DFT results

Cd1 Cs2 O12 U3 (space group R-3m); r²SCAN; unit cell volume (hexagonal axes, 54 atoms) 1030 Å³
Cd1 Mn3 Te4 (space group P-43m); r²SCAN+rVV10; unit-cell volume (8 atoms) 254.3 Å³
YTi2Al6 (space group P6/mmm); HISS; volume of the conventional unit cell 155.4 Å³; number of formula units Z 1
TaWS3Se (space group P3m1); LDA; cell volume 109.3 Å³; number of formula units Z 1; volume per atom 18.21 Å³
W3O4Cl8 (space group P1); r²SCAN+rVV10; volume of the conventional unit cell (Z = 1) 331.6 Å³
hexagonal SrNiO3 (space group P63/mmc); TM; cell volume (Z = 2) 118.2 Å³; volume per atom 11.82 Å³
NiP (space group Pbca); r²SCAN; cell volume (16 atoms) 200.0 Å³; volume per atom 12.50 Å³
Ag1 Pb1 Y1 (space group P-62m); r²SCAN; unit cell volume 221.4 Å³; number of formula units Z 3; volume per atom 24.60 Å³
spinel Sn3N4 (space group Fd-3m); PBE; unit cell volume (Z = 8) 762.7 Å³; volume per atom 13.62 Å³
Ir4 Mg3 Nb1 (space group I41/amd); PBEsol; volume of the unit cell (32 atoms) 476.7 Å³
Au1 Ca2 Cu9 (space group Imm2); r²SCAN; unit cell volume (Z = 2) 367.7 Å³
Li1 Pd1 Sn2 (space group Fm-3m); r²SCAN; cell volume V (16 atoms) 305.6 Å³